Simulation summary

tetragonal Sr2MnHfO6 (I4/m) was studied in r²SCAN, where its net moment equals 0.00 μB/formula unit.
cubic Al7Si (Fm-3m) was studied in r²SCAN, where its net moment equals 0.00 μB/formula unit.
orthorhombic NaCu4As (Cmcm) was studied in r2SCAN+rVV10, where its net moment equals 0.00 μB/formula unit.
Fe4Pd3Ni (I4/mmm) was studied in PBEsol, where its net moment equals 12.99 μB/formula unit.